EuS$_{6}$Ta$_{2}$ [I4/mmm, #139]
functional: r²SCAN
remark: the magnetic order is undecided
net moment: 6.69 μB/formula unit